Calculated properties

[hybrid DFT (HSE06)] Mg₂Hg₅S₇ [R3m], under +1.5% shear between [0001] and [11̄00]: lowest optical phonon frequency at Γ (imaginary shown as negative) = 17.44 cm^-1
[DFT (r2SCAN)] Ra₂B₂O₅ [P1̄]: distance to the convex hull = 0.0 meV/atom, atomisation energy per atom = 6.17 eV per atom, density = 6.12 g/cm3, spin-orbit-corrected formation energy per atom = -2.890 eV per atom
[DFT (r2SCAN)] Cu₂Au₄AlSn [R3̄m]: formation energy from the elements = -0.11 eV per atom
[DFT (PBEsol)] AgAu₅In₂ [Pmm2]: atomic volume = 17.9 A^3/atom